CoCrB2O6 (space group R-3, #148), temp. 600 K
functional: r2SCAN+U
a-axis κph within one 100 nm crystallite: 15 W m⁻¹ K⁻¹
lattice contribution to the thermal conductivity along b within one grain of size 100 nm: 15 W m⁻¹ K⁻¹
intragrain lattice thermal conductivity along c for a grain size of 100 nm: 13 W m⁻¹ K⁻¹

ZrCaN2 (space group R-3m, #166), temp. 300 K
functional: r²SCAN
a-axis κph within one 100 nm crystallite: 11 W m⁻¹ K⁻¹
lattice contribution to the thermal conductivity along b within one grain of size 100 nm: 11 W m⁻¹ K⁻¹
intragrain lattice thermal conductivity along c for a grain size of 100 nm: 5.5 W m⁻¹ K⁻¹

Mn2VS4 (space group P-1), at 300 K
functional: r²SCAN
remark: metallic, and in good metals electrons carry most of the heat; the lattice part leaves out scattering by electrons, so may be too high
a-axis κph within one 100 nm crystallite: 4.2 W m⁻¹ K⁻¹
lattice contribution to the thermal conductivity along b within one grain of size 100 nm: 4.2 W m⁻¹ K⁻¹
intragrain lattice thermal conductivity along c for a grain size of 100 nm: 4.4 W m⁻¹ K⁻¹

SrGaAsO (space group P63mc), at 600 K
functional: r²SCAN
a-axis κph within one 100 nm crystallite: 3.8 W m⁻¹ K⁻¹
lattice contribution to the thermal conductivity along b within one grain of size 100 nm: 3.8 W m⁻¹ K⁻¹
intragrain lattice thermal conductivity along c for a grain size of 100 nm: 1.8 W m⁻¹ K⁻¹

MoTaMg2O6 (space group R3, #146), temp. 300 K
functional: r2SCAN+U
a-axis κph within one 100 nm crystallite: 4.9 W m⁻¹ K⁻¹
lattice contribution to the thermal conductivity along b within one grain of size 100 nm: 4.9 W m⁻¹ K⁻¹
intragrain lattice thermal conductivity along c for a grain size of 100 nm: 5.2 W m⁻¹ K⁻¹

InIrSe3 (space group C2/m), at 300 K
functional: r²SCAN
a-axis κph within one 100 nm crystallite: 4.8 W m⁻¹ K⁻¹
lattice contribution to the thermal conductivity along b within one grain of size 100 nm: 4.2 W m⁻¹ K⁻¹
intragrain lattice thermal conductivity along c for a grain size of 100 nm: 2.2 W m⁻¹ K⁻¹

double perovskite TaCrCa2O6, temp. 300 K
functional: r2SCAN+U
a-axis κph within one 100 nm crystallite: 4.5 W m⁻¹ K⁻¹
lattice contribution to the thermal conductivity along b within one grain of size 100 nm: 4.3 W m⁻¹ K⁻¹
intragrain lattice thermal conductivity along c for a grain size of 100 nm: 4.5 W m⁻¹ K⁻¹

FeLiP2O7 (space group P21, #4), temp. 600 K
functional: r2SCAN+U
a-axis κph within one 100 nm crystallite: 2.0 W m⁻¹ K⁻¹
lattice contribution to the thermal conductivity along b within one grain of size 100 nm: 1.7 W m⁻¹ K⁻¹
intragrain lattice thermal conductivity along c for a grain size of 100 nm: 1.9 W m⁻¹ K⁻¹

AlFeF6 (space group R-3, #148), temp. 300 K
functional: r2SCAN+U
a-axis κph within one 100 nm crystallite: 6.2 W m⁻¹ K⁻¹
lattice contribution to the thermal conductivity along b within one grain of size 100 nm: 6.2 W m⁻¹ K⁻¹
intragrain lattice thermal conductivity along c for a grain size of 100 nm: 8.4 W m⁻¹ K⁻¹

BaMn(SeO4)2 (space group R-3), at 300 K
functional: r2SCAN+U
a-axis κph within one 100 nm crystallite: 1.8 W m⁻¹ K⁻¹
lattice contribution to the thermal conductivity along b within one grain of size 100 nm: 1.8 W m⁻¹ K⁻¹
intragrain lattice thermal conductivity along c for a grain size of 100 nm: 1.3 W m⁻¹ K⁻¹

YInTeSe (space group R3m), at 300 K
functional: r2SCAN+rVV10
a-axis κph within one 100 nm crystallite: 0.87 W m⁻¹ K⁻¹
lattice contribution to the thermal conductivity along b within one grain of size 100 nm: 0.87 W m⁻¹ K⁻¹
intragrain lattice thermal conductivity along c for a grain size of 100 nm: 0.44 W m⁻¹ K⁻¹

Co10Ge3O16 (space group R-3m, #166), temp. 300 K
functional: r2SCAN+U
a-axis κph within one 100 nm crystallite: 6.1 W m⁻¹ K⁻¹
lattice contribution to the thermal conductivity along b within one grain of size 100 nm: 6.1 W m⁻¹ K⁻¹
intragrain lattice thermal conductivity along c for a grain size of 100 nm: 5.7 W m⁻¹ K⁻¹

RhGaSr3O6 (space group R-3c, #167), temp. 300 K
functional: r²SCAN
a-axis κph within one 100 nm crystallite: 2.2 W m⁻¹ K⁻¹
lattice contribution to the thermal conductivity along b within one grain of size 100 nm: 2.2 W m⁻¹ K⁻¹
intragrain lattice thermal conductivity along c for a grain size of 100 nm: 3.8 W m⁻¹ K⁻¹

kesterite Ag2ZnGeS4 (space group I-4), at 300 K
functional: r²SCAN
a-axis κph within one 100 nm crystallite: 0.68 W m⁻¹ K⁻¹
lattice contribution to the thermal conductivity along b within one grain of size 100 nm: 0.68 W m⁻¹ K⁻¹
intragrain lattice thermal conductivity along c for a grain size of 100 nm: 0.56 W m⁻¹ K⁻¹

FeMgP4O12 (space group C2/c, #15), temp. 600 K
functional: r2SCAN+U
intragrain lattice thermal conductivity along c for a grain size of 100 nm: 1.3 W m⁻¹ K⁻¹

Ga2ZnSe4 (space group P-42m, #111), temp. 300 K
functional: r²SCAN
a-axis κph within one 100 nm crystallite: 6.0 W m⁻¹ K⁻¹
lattice contribution to the thermal conductivity along b within one grain of size 100 nm: 6.0 W m⁻¹ K⁻¹
intragrain lattice thermal conductivity along c for a grain size of 100 nm: 4.1 W m⁻¹ K⁻¹

SrGe7P12 (space group R-3, #148), temp. 300 K
functional: r²SCAN
a-axis κph within one 100 nm crystallite: 0.99 W m⁻¹ K⁻¹
lattice contribution to the thermal conductivity along b within one grain of size 100 nm: 0.99 W m⁻¹ K⁻¹
intragrain lattice thermal conductivity along c for a grain size of 100 nm: 0.68 W m⁻¹ K⁻¹

Rb4SiTe4 (space group P42/nmc, #137), temp. 300 K
functional: r2SCAN+rVV10
a-axis κph within one 100 nm crystallite: 0.51 W m⁻¹ K⁻¹
lattice contribution to the thermal conductivity along b within one grain of size 100 nm: 0.51 W m⁻¹ K⁻¹
intragrain lattice thermal conductivity along c for a grain size of 100 nm: 0.49 W m⁻¹ K⁻¹

SiSeS (space group P21/c), at 600 K
functional: r2SCAN+rVV10
a-axis κph within one 100 nm crystallite: 0.52 W m⁻¹ K⁻¹
lattice contribution to the thermal conductivity along b within one grain of size 100 nm: 1.3 W m⁻¹ K⁻¹
intragrain lattice thermal conductivity along c for a grain size of 100 nm: 2.3 W m⁻¹ K⁻¹

In4HgAs4Se (space group R3m, #160), temp. 300 K
functional: r2SCAN+rVV10
a-axis κph within one 100 nm crystallite: 2.8 W m⁻¹ K⁻¹
lattice contribution to the thermal conductivity along b within one grain of size 100 nm: 2.8 W m⁻¹ K⁻¹
intragrain lattice thermal conductivity along c for a grain size of 100 nm: 0.79 W m⁻¹ K⁻¹

LiMnBO3 (space group P-6), at 600 K
functional: r2SCAN+U
a-axis κph within one 100 nm crystallite: 2.5 W m⁻¹ K⁻¹
lattice contribution to the thermal conductivity along b within one grain of size 100 nm: 2.5 W m⁻¹ K⁻¹
intragrain lattice thermal conductivity along c for a grain size of 100 nm: 6.1 W m⁻¹ K⁻¹

AgCoRhF6 (space group P312), at 300 K
functional: r2SCAN+U
a-axis κph within one 100 nm crystallite: 2.0 W m⁻¹ K⁻¹
lattice contribution to the thermal conductivity along b within one grain of size 100 nm: 2.0 W m⁻¹ K⁻¹
intragrain lattice thermal conductivity along c for a grain size of 100 nm: 0.90 W m⁻¹ K⁻¹

BaAu2GeSe2S2 (space group C2), at 300 K
functional: r2SCAN+rVV10
a-axis κph within one 100 nm crystallite: 1.0 W m⁻¹ K⁻¹
lattice contribution to the thermal conductivity along b within one grain of size 100 nm: 0.43 W m⁻¹ K⁻¹
intragrain lattice thermal conductivity along c for a grain size of 100 nm: 1.4 W m⁻¹ K⁻¹

Al6Ge5 (space group R-3c, #167), temp. 300 K
functional: r²SCAN
a-axis κph within one 100 nm crystallite: 2.7 W m⁻¹ K⁻¹
lattice contribution to the thermal conductivity along b within one grain of size 100 nm: 2.7 W m⁻¹ K⁻¹
intragrain lattice thermal conductivity along c for a grain size of 100 nm: 3.0 W m⁻¹ K⁻¹

ordered GeSe0.875S0.125 (space group P-1, #2), temp. 300 K
functional: r2SCAN+rVV10
a-axis κph within one 100 nm crystallite: 4.2 W m⁻¹ K⁻¹
lattice contribution to the thermal conductivity along b within one grain of size 100 nm: 4.2 W m⁻¹ K⁻¹
intragrain lattice thermal conductivity along c for a grain size of 100 nm: 1.3 W m⁻¹ K⁻¹

NbIr3Ba4O12 (space group R-3m, #166), temp. 600 K
functional: r²SCAN
a-axis κph within one 100 nm crystallite: 1.9 W m⁻¹ K⁻¹
lattice contribution to the thermal conductivity along b within one grain of size 100 nm: 1.9 W m⁻¹ K⁻¹
intragrain lattice thermal conductivity along c for a grain size of 100 nm: 2.6 W m⁻¹ K⁻¹

ordered W0.25Mo0.75Te0.5Se1.5 (space group P3m1, #156), temp. 300 K
functional: r2SCAN+rVV10
a-axis κph within one 100 nm crystallite: 18 W m⁻¹ K⁻¹
lattice contribution to the thermal conductivity along b within one grain of size 100 nm: 18 W m⁻¹ K⁻¹
intragrain lattice thermal conductivity along c for a grain size of 100 nm: 0.35 W m⁻¹ K⁻¹

rutile SnO2 (space group P42/mnm), at 600 K
functional: r²SCAN
a-axis κph within one 100 nm crystallite: 11 W m⁻¹ K⁻¹
lattice contribution to the thermal conductivity along b within one grain of size 100 nm: 11 W m⁻¹ K⁻¹
intragrain lattice thermal conductivity along c for a grain size of 100 nm: 17 W m⁻¹ K⁻¹

Ca10As6O24Se (space group P-3, #147), temp. 300 K
functional: r²SCAN
a-axis κph within one 100 nm crystallite: 1.2 W m⁻¹ K⁻¹
lattice contribution to the thermal conductivity along b within one grain of size 100 nm: 1.2 W m⁻¹ K⁻¹
intragrain lattice thermal conductivity along c for a grain size of 100 nm: 1.4 W m⁻¹ K⁻¹

Ni2CaTeO6 (space group R3, #146), temp. 600 K
functional: r2SCAN+U
a-axis κph within one 100 nm crystallite: 2.9 W m⁻¹ K⁻¹
lattice contribution to the thermal conductivity along b within one grain of size 100 nm: 2.9 W m⁻¹ K⁻¹
intragrain lattice thermal conductivity along c for a grain size of 100 nm: 2.6 W m⁻¹ K⁻¹

PtAgF6 (space group P-1, #2), temp. 300 K
functional: r²SCAN
a-axis κph within one 100 nm crystallite: 1.2 W m⁻¹ K⁻¹
lattice contribution to the thermal conductivity along b within one grain of size 100 nm: 2.0 W m⁻¹ K⁻¹
intragrain lattice thermal conductivity along c for a grain size of 100 nm: 2.0 W m⁻¹ K⁻¹

MnTeSe4 (space group C2/m, #12), temp. 300 K
functional: r2SCAN+rVV10
remark: metallic, and in good metals electrons carry most of the heat; the lattice part leaves out scattering by electrons, so may be too high
a-axis κph within one 100 nm crystallite: 1.5 W m⁻¹ K⁻¹
lattice contribution to the thermal conductivity along b within one grain of size 100 nm: 5.9 W m⁻¹ K⁻¹
intragrain lattice thermal conductivity along c for a grain size of 100 nm: 4.5 W m⁻¹ K⁻¹